Computed values

- MnP-type NiSi [Pnma], neutral Si vacancy, Si-rich: r2SCAN meta-GGA formation energy of the unrelaxed defect 1.98 eV, net magnetic moment change Δμ 0.0 μ_B
- Ca3Fe2O7 [Cmc21], neutral O vacancy, site 4a at 0 0.31 0.54, O-rich: r2SCAN+U formation energy of the unrelaxed defect 2.13 eV, net magnetic moment change Δμ 2 μ_B
- Ag2SiO3 [P2_12_12_1, #19], neutral O vacancy, Wyckoff position 4a at (0.1, 0.94, 0.96), O-rich limit: r2SCAN meta-GGA formation energy of the unrelaxed defect 4.61 eV, net magnetic moment change Δμ 0.0 μ_B
- Ti2V2C3 [C2/m], neutral V vacancy, V-rich: r2SCAN meta-GGA formation energy of the unrelaxed defect 5.12 eV, net magnetic moment change Δμ 0.0 μ_B
- alpha-TeO2, neutral Te vacancy, Te-rich regime: r2SCAN meta-GGA formation energy of the unrelaxed defect 9.50 eV, net magnetic moment change Δμ 2 μ_B
- NaSmTe2 [R-3m], neutral Sm vacancy, Sm-rich: r2SCAN+rVV10 formation energy of the unrelaxed defect 7.70 eV
- pyrochlore Ca2Ru2O7, neutral Ca vacancy, Ca-rich regime: r2SCAN meta-GGA formation energy of the unrelaxed defect 9.75 eV, net magnetic moment change Δμ 2 μ_B
- magnesium rhodium fluoride (MgRhF6) [R-3, #148], neutral Mg vacancy, Mg-rich regime: r2SCAN meta-GGA formation energy of the unrelaxed defect 10.76 eV, net magnetic moment change Δμ 2 μ_B
- Mn2VGa intermetallic [Fm-3m, #225], neutral Ga vacancy, Ga-rich regime: r2SCAN meta-GGA formation energy of the unrelaxed defect 3.20 eV
- tetragonal perovskite PbTiO3, neutral Pb vacancy, Pb-rich regime: r2SCAN meta-GGA formation energy of the unrelaxed defect 5.17 eV, net magnetic moment change Δμ 0.0 μ_B
- BaCaGa4O8 [Imm2], neutral Ba vacancy, Ba-rich: r2SCAN meta-GGA formation energy of the unrelaxed defect 11.68 eV, net magnetic moment change Δμ 2 μ_B
- Ba2GaGeN [P2_1/m, #11], neutral N vacancy, N-rich regime: r2SCAN+rVV10 formation energy of the unrelaxed defect 1.81 eV
- ScGeTaO6 [P42nm], neutral O vacancy, site 4c at 0.2 0.2 0.18, O-rich: r2SCAN meta-GGA formation energy of the unrelaxed defect 6.17 eV, net magnetic moment change Δμ 0.0 μ_B
- uranium iridium antimonide (U3Ir3Sb4) [I-43d, #220], neutral Sb vacancy, Sb-rich regime: r2SCAN meta-GGA (remark: Another defect let the crystal relax to a form that is 4 meV per atom lower, so the crystal may be unstable, though in a metal so small a gain may come from the sampling of k-points) formation energy of the unrelaxed defect 2.89 eV
- calcium hafnium oxide (CaHfO3) [R-3, #148], neutral O vacancy, O-rich regime: r2SCAN meta-GGA formation energy of the unrelaxed defect 7.11 eV, net magnetic moment change Δμ 0.0 μ_B
- brucite Mg(OH)2 [P-3m1], neutral O vacancy, O-rich: r2SCAN+rVV10 formation energy of the unrelaxed defect 5.96 eV, net magnetic moment change Δμ 0.0 μ_B